{"compound": "O4Sr2Zr", "space_group": "#55", "system": "native zirconium interstitial", "method": "DD-RSH-CAM", "remark": "further charges may be stable", "transition level above valence band (+3/+2) [eV]": 4.19, "transition level below conduction band (+3/+2) [eV]": 2.36, "transition level above valence band (+2/+1) [eV]": 4.86, "transition level below conduction band (+2/+1) [eV]": 1.69}
{"compound": "AlHfPtRu", "space_group": "#119", "method": "r²SCAN", "field gradient's asymmetry (Hf)": 0.00, "field gradient's asymmetry (Ru)": 0.00}